Formula & Symmetry & Case & Theory & Remark & Result \\
\hline
Pt$_{5}$InAs (platinum indium arsenide) & No. 123 & hole-type charge carriers & r²SCAN + SOC & The undoped crystal's own electrons and holes change the coefficient by 10 μV/K or more up to 10²⁰ per cm³ at 300 K, up to 10²¹ at 600 K and up to 10²¹ at 900 K, and the second set's often at heavier doping and lower temperature too. Those values, of which some even have their sign reversed, hang on the overlap, and on giving electrons and holes the same relaxation time. r2SCAN can close a real gap. HSE06 gives these bands no gap & thermoelectric power (TEP) at 600 K with doping of 1e+18 per cubic centimetre -5 μV/K; thermoelectric power (TEP) at 600 K with doping of 1e+19 per cubic centimetre -5 μV/K; thermoelectric power (TEP) at 600 K with doping of 1e+20 per cubic centimetre -4 μV/K; thermoelectric power (TEP) at 600 K with doping of 1e+21 per cubic centimetre 6 μV/K \\
YAuGe & P63mc & electrons & r²SCAN + SOC & The undoped crystal's own electrons and holes change the coefficient by 10 μV/K or more up to 10²¹ per cm³ at 300 K, up to 10²¹ at 600 K and up to 10²¹ at 900 K, and the second set's often at heavier doping and lower temperature too. Those values hang on the overlap, and on giving electrons and holes the same relaxation time. r2SCAN can close a real gap. HSE06 gives these bands no gap & thermoelectric power (TEP) at 600 K with doping of 1e+18 per cubic centimetre -17 μV/K; thermoelectric power (TEP) at 600 K with doping of 1e+19 per cubic centimetre -19 μV/K; thermoelectric power (TEP) at 600 K with doping of 1e+20 per cubic centimetre -30 μV/K; thermoelectric power (TEP) at 600 K with doping of 1e+21 per cubic centimetre -82 μV/K \\
Ca3Ga2N4 & C2/c & holes & r²SCAN + SOC & - & thermoelectric power (TEP) at 600 K with doping of 1e+18 per cubic centimetre 597 μV/K; thermoelectric power (TEP) at 600 K with doping of 1e+19 per cubic centimetre 400 μV/K; thermoelectric power (TEP) at 600 K with doping of 1e+20 per cubic centimetre 217 μV/K; thermoelectric power (TEP) at 600 K with doping of 1e+21 per cubic centimetre 104 μV/K \\
TaSeO$_{5}$ & No. 1 & electrons as charge carriers & HSE06 + SOC & - & thermoelectric power (TEP) at 600 K with doping of 1e+18 per cubic centimetre -656 μV/K; thermoelectric power (TEP) at 600 K with doping of 1e+19 per cubic centimetre -458 μV/K; thermoelectric power (TEP) at 600 K with doping of 1e+20 per cubic centimetre -266 μV/K; thermoelectric power (TEP) at 600 K with doping of 1e+21 per cubic centimetre -99 μV/K \\
K$_{3}$LiP$_{2}$O$_{7}$ & No. 20 & hole-type charge carriers & HSE06 + SOC & The holes are so heavy that they may hop rather than move in bands, which the calculation assumes & thermoelectric power (TEP) at 600 K with doping of 1e+18 per cubic centimetre 820 μV/K; thermoelectric power (TEP) at 600 K with doping of 1e+19 per cubic centimetre 622 μV/K; thermoelectric power (TEP) at 600 K with doping of 1e+20 per cubic centimetre 423 μV/K; thermoelectric power (TEP) at 600 K with doping of 1e+21 per cubic centimetre 224 μV/K \\
Rb$_{2}$MgH$_{4}$ (rubidium magnesium hydride) & No. 62 & electrons as charge carriers & HSE06 + SOC & - & thermoelectric power (TEP) at 600 K with doping of 1e+18 per cubic centimetre -642 μV/K; thermoelectric power (TEP) at 600 K with doping of 1e+19 per cubic centimetre -444 μV/K; thermoelectric power (TEP) at 600 K with doping of 1e+20 per cubic centimetre -248 μV/K; thermoelectric power (TEP) at 600 K with doping of 1e+21 per cubic centimetre -71 μV/K \\
MgZn2WN4 & I-42m & holes & r²SCAN + SOC & - & thermoelectric power (TEP) at 600 K with doping of 1e+18 per cubic centimetre 717 μV/K; thermoelectric power (TEP) at 600 K with doping of 1e+19 per cubic centimetre 520 μV/K; thermoelectric power (TEP) at 600 K with doping of 1e+20 per cubic centimetre 333 μV/K; thermoelectric power (TEP) at 600 K with doping of 1e+21 per cubic centimetre 181 μV/K \\
CaIn2P2 & R-3m & holes & r²SCAN + SOC & The undoped crystal's own electrons and holes change the coefficient by 10 μV/K or more up to 10¹⁸ per cm³ at 900 K, and the second set's often at heavier doping and lower temperature too. Those values hang on the gap, and on giving electrons and holes the same relaxation time. r2SCAN usually makes a gap too narrow. HSE06 gives these bands a gap of 1.12 eV & thermoelectric power (TEP) at 600 K with doping of 1e+18 per cubic centimetre 454 μV/K; thermoelectric power (TEP) at 600 K with doping of 1e+19 per cubic centimetre 260 μV/K; thermoelectric power (TEP) at 600 K with doping of 1e+20 per cubic centimetre 98 μV/K \\
Sb$_{2}$SiTe$_{4}$ & No. 166 & electrons as charge carriers & HSE06 + SOC & - & thermoelectric power (TEP) at 600 K with doping of 1e+19 per cubic centimetre -232 μV/K; thermoelectric power (TEP) at 600 K with doping of 1e+20 per cubic centimetre -155 μV/K; thermoelectric power (TEP) at 600 K with doping of 1e+21 per cubic centimetre -108 μV/K \\
ordered PtTe$_{0.5}$Se$_{1.5}$ & No. 12 & hole-type charge carriers & r²SCAN + SOC & The undoped crystal's own electrons and holes change the coefficient by 10 μV/K or more up to 10²⁰ per cm³ at 300 K, up to 10²⁰ at 600 K and up to 10²¹ at 900 K, and the second set's often at heavier doping and lower temperature too. Those values, of which some even have their sign reversed, hang on the gap, and on giving electrons and holes the same relaxation time. r2SCAN usually makes a gap too narrow. HSE06 gives these bands a gap of 0.30 eV & thermoelectric power (TEP) at 600 K with doping of 1e+18 per cubic centimetre -76 μV/K; thermoelectric power (TEP) at 600 K with doping of 1e+19 per cubic centimetre -61 μV/K; thermoelectric power (TEP) at 600 K with doping of 1e+20 per cubic centimetre 76 μV/K; thermoelectric power (TEP) at 600 K with doping of 1e+21 per cubic centimetre 62 μV/K \\
BaInGeF & No. 129 & hole-type charge carriers & r²SCAN + SOC & The undoped crystal's own electrons and holes change the coefficient by 10 μV/K or more up to 10²⁰ per cm³ at 300 K, up to 10²¹ at 600 K and up to 10²¹ at 900 K, and the second set's often at heavier doping and lower temperature too. Those values, of which some even have their sign reversed, hang on the overlap, and on giving electrons and holes the same relaxation time. r2SCAN can close a real gap. HSE06 gives these bands no gap & thermoelectric power (TEP) at 600 K with doping of 1e+18 per cubic centimetre 7 μV/K; thermoelectric power (TEP) at 600 K with doping of 1e+19 per cubic centimetre 8 μV/K; thermoelectric power (TEP) at 600 K with doping of 1e+20 per cubic centimetre 11 μV/K; thermoelectric power (TEP) at 600 K with doping of 1e+21 per cubic centimetre 23 μV/K \\
BaAs2P & C2/m & electrons & HSE06 + SOC & - & thermoelectric power (TEP) at 600 K with doping of 1e+18 per cubic centimetre -516 μV/K; thermoelectric power (TEP) at 600 K with doping of 1e+19 per cubic centimetre -319 μV/K; thermoelectric power (TEP) at 600 K with doping of 1e+20 per cubic centimetre -138 μV/K; thermoelectric power (TEP) at 600 K with doping of 1e+21 per cubic centimetre -62 μV/K \\